First-principles data

According to r2SCAN shifted to the HSE06 gap, Cs3GaO3 [C2/m] has a refractive index at 589 nm (at 36° from c) of 1.82, a refractive index at 589 nm (along b) of 1.84 and a refractive index at 589 nm (at 51° from a) of 1.86.

At the r2SCAN+rVV10 level, Sb8Se3S9 [P-1] shows a bulk over shear modulus of 1.81, a longitudinal sound speed of 3.21 km/s, a transverse sound speed of 1.81 km/s, a mean sound speed of 2.01 km/s, a Debye temperature of 204 K and a minimum lattice thermal conductivity of 0.44 W/(m K).

At the RS-DDH level, brookite (TiO2) shows a computed band gap of 3.69 eV. In the lab, TiO2 (Pbca) shows a band gap of 3.2 eV (brookite, approximate).

According to r2SCAN+rVV10, the CsCl-type thorium monotelluride (110)/rhombohedral antimony telluride (0001) interface has a shortest distance across of 3.13 Å and an interface dipole of -1.52 eV.

According to r2SCAN with HSE06 band edges, the point defect P_Ga in Ga4AsP3 [P-43m] (in the growth that favours it most) has a formation energy with Fermi level at valence band top (charge +2) of 0.35 eV, a formation energy with Fermi level at valence band top (charge +1) of 1.22 eV, a formation energy with Fermi level at valence band top (charge 0) of 2.42 eV, a formation energy with Fermi level at valence band top (charge -1) of 4.08 eV and a formation energy with Fermi level at valence band top (charge -2) of 6.11 eV.

According to DFT (r2SCAN), Hf2ON2 [I4/mmm] (at 600 K) has a cubic forces at classical thermal displacements percent of harmonic of 18, a four phonon percent of heat carrying phonons scattering of 17 and a tunnelling percent of conductivity of 3.

At the hybrid DFT (HSE06) level, K4Sc3RuO8 [R-3m] shows a sizes of the largest moments within atomic spheres (Ru) of 0.68 μB.

At the DFT-PBEsol level, DyScRu4Si2C2 [Amm2] (remark: 4f moments left out) shows a net magnetic moment of 0.00 μB/atom.